Formula	Space group	System	Theory	Remark	Result
Al2Ca2O5	Ima2	temperature: 300, mass of: Ca, mass: 87.6	Boltzmann equation in r²SCAN, with Ca's mass set to 87.6	-	directionally averaged κL at 300 K from the r2SCAN phonon BTE with one element's mass altered 4.92 W/(m·K); largest eigenvalue of κ_lat (r2SCAN, phonon BTE, T = 300 K, one element's mass altered) 5.96 W/(m·K); smallest principal component of the lattice thermal conductivity tensor at 300 K from the Boltzmann transport equation with r²SCAN and a modified mass for one element 4.05 W/(m·K); r2SCAN-BTE phonon thermal conductivity anisotropy factor (highest/lowest direction) at 300 K after changing the atomic mass of one element 1.47; r2SCAN BTE isotope-pure κph at T = 300 K, averaged over directions, with one element assigned a different mass 4.95 W/(m·K); mean phonon Γ/ω at 300 K (r2SCAN BTE, atomic mass of one species altered) 3.39 %
2H-WS2	-	temperature: 300, mass of: W, mass: 96.0	Boltzmann equation in r²SCAN+D4, with W's mass set to 96	-	directionally averaged κL at 300 K from the r2SCAN phonon BTE with one element's mass altered 92.50 W/(m·K); largest eigenvalue of κ_lat (r2SCAN, phonon BTE, T = 300 K, one element's mass altered) 136.98 W/(m·K); smallest principal component of the lattice thermal conductivity tensor at 300 K from the Boltzmann transport equation with r²SCAN and a modified mass for one element 3.55 W/(m·K); r2SCAN-BTE phonon thermal conductivity anisotropy factor (highest/lowest direction) at 300 K after changing the atomic mass of one element 38.62; r2SCAN BTE isotope-pure κph at T = 300 K, averaged over directions, with one element assigned a different mass 97.12 W/(m·K); mean phonon Γ/ω at 300 K (r2SCAN BTE, atomic mass of one species altered) 0.18 %
InDyO3	P63cm	temperature: 300, mass of: In, mass: 36.0	Boltzmann equation in r²SCAN, with In's mass set to 36	-	directionally averaged κL at 300 K from the r2SCAN phonon BTE with one element's mass altered 11.94 W/(m·K); largest eigenvalue of κ_lat (r2SCAN, phonon BTE, T = 300 K, one element's mass altered) 12.04 W/(m·K); smallest principal component of the lattice thermal conductivity tensor at 300 K from the Boltzmann transport equation with r²SCAN and a modified mass for one element 11.74 W/(m·K); r2SCAN-BTE phonon thermal conductivity anisotropy factor (highest/lowest direction) at 300 K after changing the atomic mass of one element 1.03; r2SCAN BTE isotope-pure κph at T = 300 K, averaged over directions, with one element assigned a different mass 12.04 W/(m·K); mean phonon Γ/ω at 300 K (r2SCAN BTE, atomic mass of one species altered) 1.82 %
Zn2MgTe3	Imm2	temperature: 300, mass of: Te, mass: 79.0	Boltzmann equation in r²SCAN+rVV10, with Te's mass set to 79	-	directionally averaged κL at 300 K from the r2SCAN phonon BTE with one element's mass altered 10.49 W/(m·K); largest eigenvalue of κ_lat (r2SCAN, phonon BTE, T = 300 K, one element's mass altered) 11.27 W/(m·K); smallest principal component of the lattice thermal conductivity tensor at 300 K from the Boltzmann transport equation with r²SCAN and a modified mass for one element 10.06 W/(m·K); r2SCAN-BTE phonon thermal conductivity anisotropy factor (highest/lowest direction) at 300 K after changing the atomic mass of one element 1.12; r2SCAN BTE isotope-pure κph at T = 300 K, averaged over directions, with one element assigned a different mass 10.78 W/(m·K); mean phonon Γ/ω at 300 K (r2SCAN BTE, atomic mass of one species altered) 1.13 %
Al2Si2O7	C2/c	temperature: 300, mass of: Al, mass: 45.0	Boltzmann equation in r²SCAN, with Al's mass set to 45	-	directionally averaged κL at 300 K from the r2SCAN phonon BTE with one element's mass altered 19.76 W/(m·K); largest eigenvalue of κ_lat (r2SCAN, phonon BTE, T = 300 K, one element's mass altered) 21.46 W/(m·K); smallest principal component of the lattice thermal conductivity tensor at 300 K from the Boltzmann transport equation with r²SCAN and a modified mass for one element 18.67 W/(m·K); r2SCAN-BTE phonon thermal conductivity anisotropy factor (highest/lowest direction) at 300 K after changing the atomic mass of one element 1.15; r2SCAN BTE isotope-pure κph at T = 300 K, averaged over directions, with one element assigned a different mass 19.80 W/(m·K); mean phonon Γ/ω at 300 K (r2SCAN BTE, atomic mass of one species altered) 0.83 %
Fe2ZnCu6Ge3S12	I-4	temperature: 300, mass of: Ge, mass: 118.7	Boltzmann equation in r²SCAN, with Ge's mass set to 118.7	without scattering by spins	directionally averaged κL at 300 K from the r2SCAN phonon BTE with one element's mass altered 7.96 W/(m·K); largest eigenvalue of κ_lat (r2SCAN, phonon BTE, T = 300 K, one element's mass altered) 8.16 W/(m·K); smallest principal component of the lattice thermal conductivity tensor at 300 K from the Boltzmann transport equation with r²SCAN and a modified mass for one element 7.57 W/(m·K); r2SCAN-BTE phonon thermal conductivity anisotropy factor (highest/lowest direction) at 300 K after changing the atomic mass of one element 1.08; r2SCAN BTE isotope-pure κph at T = 300 K, averaged over directions, with one element assigned a different mass 8.05 W/(m·K); a-axis lattice thermal conductivity κ_lat at 300 K with mass substitution on one element (r2SCAN, phonon BTE) 8.16 W/(m·K)
YKTe2	R-3m	temperature: 300, mass of: K, mass: 204.4	Boltzmann equation in r²SCAN+rVV10, with K's mass set to 204.4	-	directionally averaged κL at 300 K from the r2SCAN phonon BTE with one element's mass altered 1.98 W/(m·K); largest eigenvalue of κ_lat (r2SCAN, phonon BTE, T = 300 K, one element's mass altered) 2.15 W/(m·K); smallest principal component of the lattice thermal conductivity tensor at 300 K from the Boltzmann transport equation with r²SCAN and a modified mass for one element 1.64 W/(m·K); r2SCAN-BTE phonon thermal conductivity anisotropy factor (highest/lowest direction) at 300 K after changing the atomic mass of one element 1.31; r2SCAN BTE isotope-pure κph at T = 300 K, averaged over directions, with one element assigned a different mass 1.99 W/(m·K); mean phonon Γ/ω at 300 K (r2SCAN BTE, atomic mass of one species altered) 2.01 %
NaP4N7	C2/c	temperature: 300, mass of: Na, mass: 137.3	Boltzmann equation in r²SCAN, with Na's mass set to 137.3	-	directionally averaged κL at 300 K from the r2SCAN phonon BTE with one element's mass altered 13.01 W/(m·K); r2SCAN BTE isotope-pure κph at T = 300 K, averaged over directions, with one element assigned a different mass 13.03 W/(m·K); mean phonon Γ/ω at 300 K (r2SCAN BTE, atomic mass of one species altered) 0.89 %; relative coherence contribution to the lattice thermal conductivity at 300 K (BTE, r2SCAN, one element's mass changed) 3.77 %; Γ_4ph/Γ_total of heat-carrying phonons at 300 K (r2SCAN, BTE, mass of one element changed) 7.5 %; Λ50 at 300 K (phonon BTE, r2SCAN, mass of one element changed) 17.5 nm